Computed values

[first-order quasi-harmonic phonons in HSE06 (with r2SCAN's k-mesh correction)] CuAu-ordered GaAs0.5P0.5: fraction of the positive expansion contribution compensated by NTE modes (mode Grüneisen parameter γ_i < 0) at 300 K, calculated with HSE06 = 9 %